## AgCuHgGeTe4 (I-4)
r2SCAN+rVV10 results
remark: only rough, in a semimetal
ratio of the second-greatest to the greatest of the three principal plasma energies: 1

## Sr2PtGa (R3m, rhombohedral)
DFT-r2SCAN results
ratio of the second-greatest to the greatest of the three principal plasma energies: 1
share of sunlight that a flat surface absorbs: 39 %
transmittance of daylight through a film 10 nm thick: 52 %
plasmonic quality −ε1/ε2 at 633 nm: 1.01
reflectance at 633 nm: 60 %
contrast of the reflectance between polarisations at 633 nm: 25 points

## La3Pd7Ge4 (Immm, orthorhombic)
DFT-r2SCAN results
ratio of the second-greatest to the greatest of the three principal plasma energies: 0.69
share of sunlight that a flat surface absorbs: 42 %
transmittance of daylight through a film 10 nm thick: 33 %
plasmonic quality −ε1/ε2 at 633 nm: 0.21
reflectance at 633 nm: 52 %
contrast of the reflectance between polarisations at 633 nm: 5 points

## In3SeS3 (R-3m)
r2SCAN+rVV10 results
remark: only rough, in a semimetal
ratio of the second-greatest to the greatest of the three principal plasma energies: 1